DFT results

Compound; Symmetry; System; Functional; Remark; Result
Hf2N2S; #71; S vacancy defect; r²SCAN with HSE06 band edges; -; "(+2/+1) CTL above the VBM 1.28 eV; (+2/+1) CTL below the CBM 1.92 eV; (+1/0) CTL above the VBM 1.91 eV; donor ionization energy (+1/0) 1.29 eV; acceptor ionization energy (0/-1) 2.78 eV; (0/-1) CTL below the CBM 0.42 eV"
C18H10Cl2O2S2; #14; -; r²SCAN+D3(BJ); -; hole effective mass m_h* harmonically averaged over directions 2.882 m_0
VSbO5; Cc; -; r²SCAN; -; "G 25 GPa; Young's modulus (Y) 63 GPa"
GaTa3Si; #65; -; r²SCAN; -; total DOS at the Fermi energy calculated with SOC 0.27 per eV per atom
Ga2Rh3Ni; #123; -; r²SCAN; -; "reflectance at 450 nm 58 %; reflectance at 550 nm 59 %; reflectance at 633 nm 62 %; reflectance at 650 nm 62 %"
AsSO5; #2; -; r²SCAN; "has imaginary modes; without LO-TO splitting"; ω_max(Γ) 1150 cm-1
Bi2AuLa; #139; -; r²SCAN+rVV10; metallic, and in good metals electrons carry most of the heat; "B/G 2.93; compressional wave velocity 2.93 km/s; transverse elastic wave velocity v_t 1.42 km/s; v_m 1.59 km/s; Debye characteristic temperature 157 K; amorphous limit of the lattice thermal conductivity 0.35 W m⁻¹ K⁻¹"
C10H10Cl2HgN6O2; #2; -; r²SCAN+rVV10; -; "G 7.0 GPa; Young's modulus (Y) 18.3 GPa; ν 0.31; theoretical density 2.59 g cm⁻³; bulk modulus 14.5 GPa; universal elastic anisotropy (A_U) 5.4"
WP2; C2/m; -; HSE; -; D(E) averaged from about 0.2 eV below to about 0.2 eV above E_F 0.189 states/eV per atom
Mn5FeCo6; Cmmm; (010) surface, 6.0 Å film; r²SCAN; -; "D(E) averaged from about 0.2 eV below to about 0.2 eV above E_F 0.521 states/eV per atom; spin polarization around the Fermi energy -25.57 %; highest spin moment of any atom 3.695 Bohr magnetons"
Sn2Li4Na3; #164; -; r²SCAN; -; formation energy per atom -0.31 eV atom⁻¹
BiScO3; C2/c; -; r²SCAN+rVV10; -; "G 64 GPa; Young's modulus (Y) 160 GPa"
InLiK2P2; #72; -; r²SCAN+rVV10; -; "E_hull 19 meV per atom; cohesive energy 2.85 eV atom⁻¹; theoretical density 2.93 g cm⁻³"
MgSr2Sb2; #36; -; r²SCAN; -; "refractive index for light polarized along the a axis 2.928; n (E ∥ b) 2.861; refractive index n_c (E ∥ c) 2.875"
gurimite (barium orthovanadate); -; uniaxial strain ∥ [1-100]: +0.75%; HSE06+BSE; -; "ground-state direct-exciton binding energy 1.963 eV; real part of the complex refractive index at 589 nm with excitonic effects 1.998"
Rh2AlGa; Fm-3m; 1 + 1 superlattice; GGA-PBEsol; -; volume per atom 13.3 Å³ per atom